Simulation summary

| Formula | Symmetry | System | Functional | Remark | Result |
|---|---|---|---|---|---|
| Ba2PtIn2 | C2/m | - | r2SCAN | - | computed electronic band gap E_g with SOC included 0.00 eV |
| AlAg2Mg2 | No. 15 | - | r2SCAN | - | Al-site V_zz -1.23 ×10²¹ V/m²; asymmetry parameter of the electric field gradient at Al 0.83; absolute value of eQV_zz/h at the aluminum nucleus 4.37 MHz; highest NQR transition frequency for Al 1.19 MHz |
| Fe3W | No. 71 | - | r2SCAN | - | perceptual lightness L* 80; a* coordinate in CIELAB color space 1; b* 2; C* value in CIELAB color space 2 |
| AlAuMg2Se4 | No. 121 | - | r2SCAN+rVV10 | - | distance to the convex hull 74 meV atom⁻¹; cohesive energy (E_coh) 3.74 eV/atom; ρ_calc 4.90 g/cm³; spin-orbit-corrected formation energy per atom -0.985 eV/atom |
| Cd2CuV | No. 123 | - | TM | - | average volume per atom 16.6 Å³ per atom |
| GaNi3Zr2 | No. 194 | - | r2SCAN | - | average Zr Bader charge 1.40 e; average Ni Bader charge -0.79 e; average Ga Bader charge -0.44 e |
| Rh2TiSc3 | No. 99 | - | PBEsol | - | frequency of the lowest Γ-point optical mode (negative values denote imaginary frequencies) 77.09 cm⁻¹ |
| ZnHg2Te3 | No. 9 | holes | r2SCAN+SOC | The undoped crystal's own electrons and holes change the coefficient by 10 μV/K or more up to 10¹⁹ per cm³ at 300 K, up to 10¹⁹ at 600 K and up to 10²⁰ at 900 K, and the second set's often at heavier doping and lower temperature too. Those values, of which some even have their sign reversed, hang on the gap, and on giving electrons and holes the same relaxation time. r2SCAN usually makes a gap too narrow. HSE06 gives these bands a gap of 0.38 eV | maximum S²σ/τ at 300 K 4.5 ×10¹⁰ W/(m K² s); maximum S²σ/τ at 600 K 14 ×10¹⁰ W/(m K² s); maximum S²σ/τ at 900 K 26 ×10¹⁰ W/(m K² s) |